Simulation summary

[r²SCAN+rVV10] CoCrS2 (space group P-4m2, no. 115), temperature: 300 K: median free path (heat carriers) = 120 nm, median speed (heat carriers) = 3.4 km/s, median lifetime (heat carriers) = 39 ps
[HSE06 + spin-orbit coupling] PtS (space group P42/mmc), electrons: highest power factor over relaxation time (300 K) = 11 ×10¹⁰ W/(m K² s), highest power factor over relaxation time (600 K) = 39 ×10¹⁰ W/(m K² s), highest power factor over relaxation time (900 K) = 75 ×10¹⁰ W/(m K² s)